orthorhombic F7 Th1 Tl3 (Cmcm, orthorhombic) by DFT-r2SCAN -> heat of formation -3.1 eV/atom
monoclinic Au4 Mg2 Zn3 (C2/m, monoclinic) by DFT-r2SCAN -> heat of formation -0.4 eV/atom
ZrIr3Si2 (C2/m) by DFT-r2SCAN -> heat of formation -0.9 eV/atom
monoclinic La1 Na2 O4 Y1 (P2/m, monoclinic) by OFR2 -> heat of formation -2.8 eV/atom
CaNi2P2 (P-3m1) by DFT-r2SCAN -> heat of formation -0.8 eV/atom
monoclinic C3H6AuIN2S (P21/c, monoclinic) by r2SCAN+rVV10 -> heat of formation -0.2 eV/atom
orthorhombic Hg6 S5 Se1 (Pmm2, orthorhombic) by DFT-PBEsol -> heat of formation -0.2 eV/atom
tetragonal Co3 Pd4 Ru1 Si4 (I-42m, tetragonal) by DFT-PBEsol -> heat of formation -0.5 eV/atom
tetragonal Au1 Co1 Sc2 (P4/mmm, tetragonal) by DFT-r2SCAN -> heat of formation -0.6 eV/atom
tetragonal Ag1 Ca3 Sn2 (P4/mmm, tetragonal) by SevenNet-l3i5 (machine-learned potential) -> heat of formation -0.5 eV/atom
tetragonal TmNi2B2C (thulium nickel borocarbide) (I4/mmm, tetragonal) by optB88-vdW -> heat of formation -0.6 eV/atom
Sr2Ti3O8 (C2/m) by DFT-r2SCAN -> heat of formation -3.4 eV/atom